DFT results

According to r2SCAN+U, B7FMn3O13 boracite has a unit cell volume (hexagonal axes, Z = 6) of 1380 Å³. At the TM level, TaPt2 (space group Immm) shows a unit cell volume (Z = 2) of 93.74 Å³.